Na2ThAu2Se4 [C2/m] | PBEsol | conventional cell volume (18 atoms) 427.5 Å³ | volume per atom 23.75 Å³
α-Al2O3 [R-3c] | rev-vdW-DF2 | conventional cell volume (hexagonal axes, 30 atoms) 259.8 Å³
AgTaCl6 [R-3] | rev-vdW-DF2 | conventional cell volume (hexagonal axes) 581.2 Å³ | number of formula units Z 3
Pb2Zn2SSe3 [R3m] | r²SCAN | conventional cell volume (hexagonal axes) 684.6 Å³ | number of formula units Z 3
HfWNb2Si4 [Pm] | PET-OMat-S (machine-learned potential) | conventional cell volume (8 atoms) 125.0 Å³
CoFe [Imma] | EAM (force field) | conventional cell volume 90.85 Å³ | number of formula units Z 4
HfSnMgN [Cmcm] | r2SCAN+rVV10 | conventional cell volume 331.6 Å³ | number of formula units Z 4
galena (lead sulfide) | PBEsol | conventional cell volume (Z = 4) 205.7 Å³ | volume per atom 25.71 Å³
alpha-sodium manganese dioxide | HSE06 | conventional cell volume (8 atoms) 86.40 Å³
Zr5GaGe3 [P63/mcm] | r²SCAN | conventional cell volume (18 atoms) 342.2 Å³ | volume per atom 19.01 Å³
Sc2GeO5 [C2/c] | r²SCAN | conventional cell volume (96 atoms) 1218 Å³
Na2RbBiI6 [Fm-3m] | PBEsol | conventional cell volume (40 atoms) 2080 Å³
RuAl5 [P-62m] | r²SCAN | conventional cell volume 87.72 Å³ | number of atoms in the cell 6 | volume per atom 14.62 Å³
CdMg3ZnTe5 [Pm] | PBEsol | conventional cell volume (20 atoms) 648.8 Å³
CaCuAl [P-62m] | LDA | conventional cell volume 167.1 Å³ | number of atoms in the cell 9
Pb3GeSi6 [R3m] | optB88-vdW | conventional cell volume (hexagonal axes, Z = 3) 809.6 Å³
AgP3Se6 [R3] | r2SCAN+rVV10 | conventional cell volume (hexagonal axes) 710.4 Å³ | number of atoms in the cell 30 | volume per atom 23.68 Å³
RbBS3 [P21/c] | HSE06 | conventional cell volume 490.8 Å³ | number of formula units Z 4 | volume per atom 24.54 Å³
MnFeCoSn [F-43m] | PBEsol | conventional cell volume 203.4 Å³ | number of atoms in the cell 16 | volume per atom 12.71 Å³
MgNi2Sb [Immm] | MACE-MPA-0 (machine-learned potential) | conventional cell volume (8 atoms) 119.0 Å³
SnGeSi4O12 [C2] | PBEsol | conventional cell volume (Z = 2) 492.2 Å³ | volume per atom 13.67 Å³
Pt2Cu3Zn8 [C2/m] | r²SCAN | conventional cell volume (Z = 2) 383.5 Å³
CsAcCl4 [Fd-3m] | r²SCAN | conventional cell volume (96 atoms) 3328 Å³
Mg3SeS2 [Immm] | r2SCAN+rVV10 | conventional cell volume (12 atoms) 219.8 Å³